Hf₂Au₃Li [P4mm, No. 99] was studied in PBEsol, where its density of states within about 0.2 eV of the Fermi level equals 0.536 states/eV per atom, its shear modulus (Hill average) equals 33.17 GPa, its Young's modulus (Hill average) equals 91.98 GPa, its elastic constant C11 equals 147.6 GPa, its elastic constant C12 equals 137.9 GPa and its elastic constant C13 equals 103.4 GPa. Within HSE06, HgMnS₂ [I4̄2d, No. 122] is found to have a calculated least direct gap of 2.05 eV.